Computed values

- monoclinic Ba1 Br1 N1 Sr1 (P2/m): DFT (PBEsol) mean bond length at the Sr site for 3-fold coordination 2.671 angstrom, mean bond length at the Ba site for 3-fold coordination 2.717 angstrom